DFT (r2SCAN) predicts that a-Fe₆₆Zr₁₈B₁₆ (at.%) (remark: a learned potential made the glass; this method failed its lab check) has a phonon thermal conductivity at 300 K of 0.74 W/(m·K).
DFT (r2SCAN) gives a-Fe₈₃Ni₇B₁₀ (at.%) (remark: a learned potential made the glass; this method failed its lab check) a phonon thermal conductivity at 300 K of 0.97 W/(m·K).
DFT (r2SCAN) predicts that a-Fe₅₆Nb₂₀Ga₁₁B₁₃ (at.%) (remark: a learned potential made the glass; this method failed its lab check) has a phonon thermal conductivity at 300 K of 0.74 W/(m·K).
DFT (r2SCAN) gives a-Fe₇₀Cr₁₅B₁₅ (at.%) (remark: a learned potential made the glass; this method failed its lab check) a phonon thermal conductivity at 300 K of 0.92 W/(m·K).
DFT (r2SCAN) gives a-Co₇₆P₂₄ (at.%) (remark: a learned potential made the glass; this method failed its lab check) a phonon thermal conductivity at 300 K of 0.83 W/(m·K).
DFT (r2SCAN) predicts that a-Hf₇₅Fe₂₅ (remark: a learned potential made the glass; this method failed its lab check) has a phonon thermal conductivity at 300 K of 0.45 W/(m·K).